Y2Ge3Si2 (C2/m)
functional: r2SCAN+rVV10
ΔE$_f$: -0.5 eV/atom

CaMoO$_8$P$_2$ (#12)
functional: r2SCAN+U
minimum P–O interatomic distance: 1.50 Å
minimum Mo–O interatomic distance: 1.96 Å
minimum Ca–O interatomic distance: 2.33 Å

RbK3P2O7 (C2221)
functional: DFT (r2SCAN)
average Bader volume per Rb atom: 25.2 Å^3
average Bader volume per K atom: 19.9 Å^3
average Bader volume per P atom: 3.0 Å^3
average Bader volume per O atom: 17.9 Å^3

GeSiTa (#153)
functional: DFT (r2SCAN)
lattice constant a: 4.875 Å
unit-cell parameter c: 6.649 Å
theoretical density: 10.26 g/cc
mean nearest-neighbour distance: 2.612 Å

Bi2SF4 (Cmc21)
functional: r2SCAN+rVV10
V/N: 16 Å3/atom

In$_3$MgRh (#63)
functional: DFT (r2SCAN)
V/N: 21 Å3/atom

Ga2Se2S (I41md), at 600 K
functional: r2SCAN+rVV10
ω at 50% κ$_{ph}$ accumulation (100 nm grains): 35 cm-1
ω at 90% κ$_{ph}$ accumulation (100 nm grains): 150 cm-1

BFe$_2$NS$_2$ (#28)
functional: DFT-PBEsol
largest local moment: 0.56 μ_B
saturation magnetisation μ_0M_s: 0.00 T
absolute value of the spin polarization at E$_F$: 0.00 %
magnetic energy difference ΔE = E$_{other}$ − E$_{FM}$ (lowest-energy other order): -10 meV per magnetic atom

brunogeierite (Fe$_2$GeO$_4$), on the r2SCAN+U structure
functional: HISS
theoretical bandgap: 3.6 eV
experiment: optical gap = 2.3 eV (spinel, single crystal, approximate, optical absorption edge)

orthorhombic BaSrMgTe3 (Pnma)
functional: r2SCAN+rVV10
largest phonon frequency in the Brillouin zone: 273 cm-1
average phonon frequency: 111 cm-1
first-moment Debye temperature: 213 K
widest phononic band gap: 80 cm-1
zero-point vibrational energy (ZPVE): 20.6 meV per atom
constant-volume specific heat capacity at 298 K: 0.229 J/g·K

amorphous (ZrO$_2$)$_{0.726}$(Ta$_2$O$_5$)$_{0.172}$(Al$_2$O$_3$)$_{0.102}$
functional: r2SCAN+rVV10
remark: a learned potential made the glass; this method failed its lab check; its conductivities tend to be low
harmonic (Allen-Feldman) thermal conductivity at 100 K: 0.436 W m-1 K-1
harmonic (Allen-Feldman) thermal conductivity at 150 K: 0.620 W m-1 K-1
harmonic (Allen-Feldman) thermal conductivity at 200 K: 0.756 W m-1 K-1
harmonic (Allen-Feldman) thermal conductivity at 250 K: 0.855 W m-1 K-1
harmonic (Allen-Feldman) thermal conductivity at 400 K: 1.02 W m-1 K-1
harmonic (Allen-Feldman) thermal conductivity at 500 K: 1.07 W m-1 K-1

BaCrO$_6$Se (#5)
functional: r2SCAN and HSE06
elastic stiffness constant C$_{44}$: 35.8 GPa
elastic stiffness constant C$_{55}$: 39.7 GPa
elastic stiffness constant C$_{66}$: 42.0 GPa
elastic stiffness constant C$_{15}$: 19.8 GPa
elastic stiffness constant C$_{25}$: -19.3 GPa
elastic stiffness constant C$_{35}$: 2.6 GPa

AsO$_5$P (#19)
functional: DFT (r2SCAN)
highest polar LO phonon frequency: 1181 cm-1

Tl3AsSe3 (R3m), at 1 GPa
functional: HSE03
frequency of the lowest Γ-point optical mode (negative values denote imaginary frequencies): 16.82 cm-1

AlCa$_2$GaPd$_2$ (#72)
functional: DFT (r2SCAN)
L*: 87
redness (a*): 0.00
CIE b*: 11
C* value in CIELAB color space: 11

F$_{32}$V$_{15}$ (#2), temperature: 300
functional: Boltzmann equation in PET-OMat, on a structure that the potential relaxed and DFT didn't
remark: without scattering by electrons or spins
Tr(κ$_L$)/3 at 300 K (BTE, ML interatomic potential): 5.52 W m-1 K-1
lattice thermal conductivity along the most conductive direction at 300 K from the Boltzmann transport equation with a machine-learned potential: 5.83 W m-1 K-1
lattice thermal conductivity along the least conductive direction at 300 K (BTE, machine-learned potential): 5.19 W m-1 K-1
ratio of maximum to minimum directional lattice thermal conductivity at 300 K from the Boltzmann transport equation with a machine learning interatomic potential: 1.12
mean lattice contribution to the thermal conductivity at 300 K with all elements monoisotopic (Boltzmann equation, machine-learnt potential): 5.52 W m-1 K-1
κ$_L$ along a at 300 K (MLIP, BTE): 5.78 W m-1 K-1